P-4m2 InGaSb2(001) [zincblende (100)]/I-42d AgInTe2(001) heterointerface, coincidence cell 4
functional: r2SCAN+rVV10 with HSE06 band edges
remark: not checked against measurements
valence offset (film less substrate): 0.27 eV
conduction offset (film less substrate): -0.42 eV

(001) rock-salt CrN surface (space group Fm-3m, #225), film thickness 6.1 Å
functional: HSE06 hybrid DFT
remark: not the ground state
largest spin moment on one atom: 2.914 μB

tetragonal SrMn2C2 (space group I4/mmm, #139)
functional: r2SCAN meta-GGA
remark: metallic, and in good metals electrons carry most of the heat
bulk over shear modulus: 1.84
longitudinal sound speed: 6.16 km/s
transverse sound speed: 3.46 km/s
mean sound speed: 3.85 km/s
Debye temperature: 481 K
minimum lattice thermal conductivity: 1.3 W/(m K)

monoclinic Ca3MgBr6Cl2 (space group C2/m, #12)
functional: r2SCAN+rVV10 shifted to the HSE06 gap
onset of direct absorption at 1 per μm: 5.74 eV
computed onset above band gap: 0.33 eV
onset of direct absorption at 10 per μm: 6.46 eV
direct absorption at 589 nm: 0.00 per μm
efficiency of an ideal solar cell 0.5 μm thick by direct absorption: 0.0 %

monoclinic BaSi2O4(OH)2·2H2O (space group P2_1/c, #14)
functional: r2SCAN meta-GGA
energy of formation: -2.05 eV per atom

chalcopyrite MgGeP2, P self-interstitial, growth conditions most conducive to defect formation
functional: r2SCAN with HSE06 band edges
formation energy with Fermi level at valence band top (charge +3): 1.59 eV
formation energy with Fermi level at valence band top (charge +2): 1.97 eV
formation energy with Fermi level at valence band top (charge +1): 1.71 eV
formation energy with Fermi level at valence band top (charge 0): 2.51 eV
formation energy with Fermi level at valence band top (charge -1): 3.64 eV
formation energy with Fermi level at valence band top (charge -2): 6.21 eV

orthorhombic Pt2GeSn (space group Pmma, #51)
functional: r2SCAN meta-GGA
volume: 18.9 Å³ per atom

cubic NiAg7Al8 (space group Pm-3m, #221)
functional: PET-OMat-S (machine-learned potential)
energy of formation: -0.04 eV per atom

orthorhombic SrMg6Cu6 (space group Immm, #71)
functional: r2SCAN meta-GGA
field gradient Vzz (Sr): 2.31 ×10²¹ V/m²
field gradient's asymmetry (Sr): 0.03
quadrupole coupling size (Sr): 17.0 MHz
highest NQR line (Sr): 2.84 MHz

tetragonal Ti2CrIr2NiGa2 (space group P-4m2, #115)
functional: PBEsol+SOC
computed band gap: 0.00 eV

cubic Zr3NbO (space group Pm-3m, #221)
functional: r2SCAN meta-GGA
field gradient Vzz (Zr): 1.64 ×10²¹ V/m²
field gradient's asymmetry (Zr): 0.00
quadrupole coupling size (Zr): 6.97 MHz
highest NQR line (Zr): 2.09 MHz
field gradient Vzz (Nb): 0.00 ×10²¹ V/m²
field gradient Vzz (O): 0.00 ×10²¹ V/m²

monoclinic Mn5SnO8 (space group C2, #5)
functional: HSE06 hybrid DFT
computed least direct gap: 1.37 eV
computed band gap with spin-orbit coupling: 1.24 eV

Y2Se3 (space group C2/m)
functional: r2SCAN + SOC
undoped conductivity over relaxation time (900 K): 0.00089 ×10¹⁸ per Ω m s

cubic Ta5AuS (space group F-43m, #216)
functional: r2SCAN meta-GGA
states at the Fermi level per eV per atom of its element (Ta 5d): 0.60
states at the Fermi level per eV per atom of its element (Au 5d): 0.081
states at the Fermi level per eV per atom of its element (S 3p): 0.064

monoclinic KCuMgSe2 (space group P2/c, #13)
functional: r2SCAN+rVV10
field gradient Vzz (Se): 6.29 ×10²¹ V/m²
field gradient's asymmetry (Se): 0.74

orthorhombic CoTeI (space group Pmmn, #59)
functional: r2SCAN+rVV10
electrons per atom (filled shells, Co 3d): 7.9
band centre from the Fermi level (filled shells, Co 3d): -1.44 eV
electrons per atom (filled shells, Te 5s): 1.8
band centre from the Fermi level (filled shells, Te 5s): -11.53 eV
electrons per atom (filled shells, Te 5p): 4.1
band centre from the Fermi level (filled shells, Te 5p): -3.42 eV